Task: estimate the r2SCAN meta-GGA result for ScTiCu₄Ga₂ (space group P4/mmm).
Answer: bulk modulus 134 GPa